Computed values

Hg3 S1 Te2 (space group #44) | DFT (PBEsol) | E_f -0.1 eV/atom
Sr2Hf3S8 (space group C2/m) | DFT (r2SCAN) | total (electronic + ionic) dielectric constant 18
Al5 Co2 Ta1 (space group #139) | PBEsol+DMFT | largest persistent d-electron local moment in the paramagnet 0.088 μB | largest instantaneous d-shell magnetic moment 1.302 μB | effective mass enhancement 1.286
Cs2 Sb1 Tl1 (space group #11) | MS0 (remark: doubtful) | electron band mass 0.79 mₑ
NaSr2TcH6 (space group Fm-3m) | DFT (r2SCAN) | ΔE(VB1–VB2) 0.00 eV
Cr3 Mn3 O16 V2 (space group #1) | r2SCAN+U | elastic constant C45 0.0 GPa | elastic constant C46 1.7 GPa | elastic constant C56 1.0 GPa
C9H6Br3N (space group P-1) | r2SCAN+rVV10 shifted to the HSE06 gap | real part of the refractive index at 589 nm with the electric field 25° off the a axis 1.61 | refractive index at 589 nm in a direction 33° from the b axis 2.03 | 589 nm refractive index for polarization 3° off the c-axis 2.19
P63/mmc Cr2AlC(0001) on R3m InSe(0001) | r2SCAN+rVV10 | minimum distance across the interface d_min 2.30 Å | dipole-induced potential shift at the interface -0.501 eV
double perovskite Ca2FeSbO6 | r2SCAN+U | Néel temperature TN 19 K | T_ord (mean field) 49 K | TCW -133 K | spin-wave bandwidth 9.6 meV | speed of the fastest magnons 5.7 km s⁻¹ [experiment: Néel temperature 31 K]
Y4Pt2Ag (space group R-3m) | DFT (r2SCAN) | electronic DOS at the Fermi energy 0.66 per eV per atom
Mn1 O4 V1 (space group #63) | r2SCAN+U | net spin moment 0.0 μ_B/atom
Sc2MgAu4Sn (space group R-3m) | DFT (r2SCAN) | Sn 5p orbital occupancy per atom 3.3 | mean energy of the filled tin 5p states measured from the Fermi level -3.49 eV
S3 Se1 Si2 (space group #8) | DFT (r2SCAN) (remark: signs depend on the cell's orientation) | nonlinear optical coefficient d11 1.34 pm/V | nonlinear optical coefficient d33 0.90 pm/V | nonlinear optical coefficient d31 0.52 pm/V | nonlinear optical coefficient d32 0.41 pm/V | nonlinear optical coefficient d12 0.18 pm/V | nonlinear optical coefficient d13 -0.01 pm/V
Mo1 Pt1 Ru1 Ta1 (space group #47) | DFT (r2SCAN) | volume per atom 15 Å^3/atom
La3 O12 Sc5 (space group #230), cobalt atom occupying a scandium lattice site | r2SCAN, against HSE06's band edges | donor ionization energy ΔED from the conduction band edge 3.16 eV | acceptor charge transition level referenced to the VBM 2.96 eV | depth of the defect's deepest level from the nearer band edge 2.26 eV
Al1 Mg1 Nb1 Ru1 (space group #216), neutral antisite magnesium on the ruthenium sublattice, 32-atom simulation cell, with respect to the elemental phases | DFT (PBEsol) | defect formation enthalpy ΔHf 4.3 eV
Br1 N1 Zr1 (space group #166) | r2SCAN+rVV10 | K0 54 GPa
Pd1 V1 (space group #129) | optPBE-vdW | volume per atom 15 Å^3/atom
Al1 Au4 Ca2 Ga1 Mg2 (space group #21), biaxially strained by -1.5% in the (010) plane | DFT (PBEsol) (remark: without LO-TO splitting) | maximum zone-center phonon frequency (no LO-TO splitting) 335 cm⁻¹
Ba4 Cl2 N4 W1 (101) surface (space group #11), terminated by Cl (out of BaCl), with half a layer of Ba, Ba (out of BaCl) and BaN2Cl beneath, from the bulk band edges | hybrid DFT (HSE06) | surface IP 3.9 eV
film of hexagonal MoS2(0001) on rhombohedral ZnPtF6(01-12) | r2SCAN+rVV10 with HSE06 band edges | valence band discontinuity ΔEv (positive if higher in MoS2) 3.50 eV | conduction band discontinuity ΔEc (positive if higher in MoS2) 0.681 eV
As1 Br1 C1 (space group #160) | HSE06+BSE | ground-state direct-exciton binding energy 2.661 eV | lowest bright exciton energy 3.306 eV
Co4 Ga1 (space group #87) | DFT (PBEsol) | min. optical phonon freq. at Γ (imag. as negative) 174.7 cm⁻¹
Pnma Ni2Si(101) on I-42d CuInSe2(110) | r2SCAN+rVV10 (remark: this method failed a lab check: work of separation) | interfacial work of separation 1.55 J m⁻²